DFT results

* rhombohedral Ba₂BiTaO₆: r2SCANh cell volume (hexagonal axes, Z = 3) 470.4 Å³, volume per atom 15.68 Å³